Calculated properties

r2SCAN+rVV10 gives Ca₇Bi₃N₂ (Cmmm) a first-neighbor distance r(Ca–N) of 2.40 angstrom and a first-neighbor distance r(Ca–Bi) of 3.33 angstrom. hybrid DFT (HSE06) gives AgMgHg₂F₈ (P1̄) a maximum absolute local magnetic moment on Ag (atomic-sphere integration) of 0.62 Bohr magnetons.